With rVV10, we obtain for CrTe2I (C2/m) a cell volume V of 506.8 Å³, a number of atoms in the cell of 16 and a volume per atom of 31.68 Å³.